DFT-r2SCAN gives HfMn$_4$Ge$_6$ [Fmm2] a 5d-projected electron count per Hf site in the occupied bands of 2.9, a band center ε_5d − E$_F$ of occupied Hf states of -2.76 eV, a 3d-projected electron count per Mn site in the occupied bands of 6.0, a band center ε_3d − E$_F$ of occupied Mn states of -2.27 eV, a 4s-projected electron count per Ge site in the occupied bands of 1.5 and a band center ε_4s − E$_F$ of occupied Ge states of -8.89 eV.
r2SCAN+rVV10 predicts that C$_{16}$H$_{12}$ClFN$_2$ [P$\bar{1}$] has a 3p-projected electron count per Cl site in the occupied bands of 5.1, a mean energy of the filled chlorine 3p states measured from the valence band edge of -4.21 eV, a 2p-projected electron count per F site in the occupied bands of 5.3 and a mean energy of the filled fluorine 2p states measured from the valence band edge of -6.49 eV.
DFT-r2SCAN gives RuP$_3$O$_9$ [C2/c] a 4d-projected electron count per Ru site in the occupied bands of 6.2, a mean energy of the filled ruthenium 4d states measured from the valence band edge of -2.22 eV, a 3p-projected electron count per P site in the occupied bands of 0.9, a mean energy of the filled phosphorus 3p states measured from the valence band edge of -7.60 eV, a 2p-projected electron count per O site in the occupied bands of 4.7 and a mean energy of the filled oxygen 2p states measured from the valence band edge of -5.44 eV.
r2SCAN+U gives Ba$_2$PuO$_5$(OH) [P1] a 2p-projected electron count per O site in the occupied bands of 4.7, a mean energy of the filled oxygen 2p states measured from the valence band edge of -2.12 eV, a 1s-projected electron count per H site in the occupied bands of 0.3 and a mean energy of the filled hydrogen 1s states measured from the valence band edge of -5.81 eV.
r2SCAN+rVV10 predicts that AgBiP$_2$S$_6$ [P$\bar{1}$] has a 3p-projected electron count per S site in the occupied bands of 4.5 and a mean energy of the filled sulfur 3p states measured from the valence band edge of -2.86 eV.
r2SCAN+rVV10 gives tin(II) sulfate [P$\bar{1}$] a 2p-projected electron count per O site in the occupied bands of 4.9 and a mean energy of the filled oxygen 2p states measured from the valence band edge of -4.06 eV.
DFT-r2SCAN predicts that RhCoY2B2N2 [P-4m2] has a 4d-projected electron count per Y site in the occupied bands of 1.6, a band center ε_4d − E$_F$ of occupied Y states of -3.88 eV, a 3d-projected electron count per Co site in the occupied bands of 7.9, a band center ε_3d − E$_F$ of occupied Co states of -1.57 eV, a 4d-projected electron count per Rh site in the occupied bands of 8.1 and a band center ε_4d − E$_F$ of occupied Rh states of -3.56 eV.
DFT-r2SCAN gives MnPt$_5$As [P4/mmm] a 3d-projected electron count per Mn site in the occupied bands of 5.4, a band center ε_3d − E$_F$ of occupied Mn states of -2.81 eV, a 5d-projected electron count per Pt site in the occupied bands of 9.0, a band center ε_5d − E$_F$ of occupied Pt states of -3.32 eV, a 4s-projected electron count per As site in the occupied bands of 1.6 and a band center ε_4s − E$_F$ of occupied As states of -12.66 eV.
r2SCAN+rVV10 gives C$_{12}$H$_8$AgF$_3$N$_2$O$_4$S [P$\bar{1}$] a 4d-projected electron count per Ag site in the occupied bands of 9.8, a mean energy of the filled silver 4d states measured from the valence band edge of -1.62 eV, a 2p-projected electron count per C site in the occupied bands of 2.6, a mean energy of the filled carbon 2p states measured from the valence band edge of -5.53 eV, a 2p-projected electron count per O site in the occupied bands of 4.8 and a mean energy of the filled oxygen 2p states measured from the valence band edge of -3.73 eV.
r2SCAN+rVV10 gives Ac$_3$AuSiS$_7$ [P6$_3$] a 3p-projected electron count per S site in the occupied bands of 4.6 and a mean energy of the filled sulfur 3p states measured from the valence band edge of -2.40 eV.
DFT-r2SCAN predicts that CoGeS [P21/c] has a 3p-projected electron count per S site in the occupied bands of 4.4 and a mean energy of the filled sulfur 3p states measured from the valence band edge of -4.87 eV.
DFT-r2SCAN predicts that LaMgIr$_4$ [F$\bar{4}$3m] has a 5d-projected electron count per La site in the occupied bands of 2.5, a band center ε_5d − E$_F$ of occupied La states of -3.06 eV, a 4f-projected electron count per La site in the occupied bands of 0.2, a band center ε_4f − E$_F$ of occupied La states of -1.95 eV, a 5d-projected electron count per Ir site in the occupied bands of 8.0 and a band center ε_5d − E$_F$ of occupied Ir states of -2.80 eV.
DFT-r2SCAN predicts that LiNiZnGa [F-43m] has a 4p-projected electron count per Ga site in the occupied bands of 3.1 and a band center ε_4p − E$_F$ of occupied Ga states of -3.20 eV.
DFT-r2SCAN predicts that Ca$_2$RhCuGa [Imm2] has a 4d-projected electron count per Rh site in the occupied bands of 8.7, a band center ε_4d − E$_F$ of occupied Rh states of -2.18 eV, a 3d-projected electron count per Cu site in the occupied bands of 9.8, a band center ε_3d − E$_F$ of occupied Cu states of -3.18 eV, a 4s-projected electron count per Ga site in the occupied bands of 1.5 and a band center ε_4s − E$_F$ of occupied Ga states of -6.49 eV.
DFT-r2SCAN predicts that Zr5Si2Te2 [Cmce] has a 5p-projected electron count per Te site in the occupied bands of 4.3 and a band center ε_5p − E$_F$ of occupied Te states of -4.50 eV.
DFT-r2SCAN gives MgZr$_2$Pd$_3$ [P$\bar{3}$m1] a 4d-projected electron count per Zr site in the occupied bands of 3.0, a band center ε_4d − E$_F$ of occupied Zr states of -2.56 eV, a 4d-projected electron count per Pd site in the occupied bands of 9.3 and a band center ε_4d − E$_F$ of occupied Pd states of -3.74 eV.
r2SCAN+U predicts that MgFeSnO4 [Imma] has a 3d-projected electron count per Fe site in the occupied bands of 6.2, a mean energy of the filled iron 3d states measured from the valence band edge of -3.28 eV, a 5s-projected electron count per Sn site in the occupied bands of 0.6, a mean energy of the filled tin 5s states measured from the valence band edge of -8.12 eV, a 5p-projected electron count per Sn site in the occupied bands of 0.9 and a mean energy of the filled tin 5p states measured from the valence band edge of -5.79 eV.
DFT-r2SCAN gives La$_5$Sn [Cmmm] a 5p-projected electron count per Sn site in the occupied bands of 2.8 and a band center ε_5p − E$_F$ of occupied Sn states of -1.89 eV.
r2SCAN+U gives FeW(PO$_4$)$_2$ [P2$_1$/m] a 3d-projected electron count per Fe site in the occupied bands of 6.2, a mean energy of the filled iron 3d states measured from the valence band edge of -3.41 eV, a 5d-projected electron count per W site in the occupied bands of 3.5, a mean energy of the filled tungsten 5d states measured from the valence band edge of -4.40 eV, a 3p-projected electron count per P site in the occupied bands of 1.0 and a mean energy of the filled phosphorus 3p states measured from the valence band edge of -7.24 eV.
DFT-r2SCAN gives V$_4$GaC$_3$ [P6$_3$/mmc] a 2p-projected electron count per C site in the occupied bands of 3.3 and a band center ε_2p − E$_F$ of occupied C states of -4.72 eV.
DFT-r2SCAN gives Ir3TbB2 [P6/mmm] a 5d-projected electron count per Tb site in the occupied bands of 2.1, a band center ε_5d − E$_F$ of occupied Tb states of -3.35 eV, a 5d-projected electron count per Ir site in the occupied bands of 7.8, a band center ε_5d − E$_F$ of occupied Ir states of -3.74 eV, a 2p-projected electron count per B site in the occupied bands of 2.5 and a band center ε_2p − E$_F$ of occupied B states of -5.08 eV.
DFT-r2SCAN predicts that V$_5$NiRh$_4$ [Pmmm] has a 3d-projected electron count per V site in the occupied bands of 3.8, a band center ε_3d − E$_F$ of occupied V states of -2.04 eV, a 3d-projected electron count per Ni site in the occupied bands of 8.8, a band center ε_3d − E$_F$ of occupied Ni states of -2.29 eV, a 4d-projected electron count per Rh site in the occupied bands of 8.2 and a band center ε_4d − E$_F$ of occupied Rh states of -3.32 eV.
DFT-r2SCAN predicts that La5Rh2Pt2 [Cmce] has a 5d-projected electron count per Pt site in the occupied bands of 8.9 and a band center ε_5d − E$_F$ of occupied Pt states of -3.49 eV.
r2SCAN+rVV10 gives GaSnCl$_3$ [R$\bar{3}$] a 3p-projected electron count per Cl site in the occupied bands of 5.4 and a mean energy of the filled chlorine 3p states measured from the valence band edge of -2.53 eV.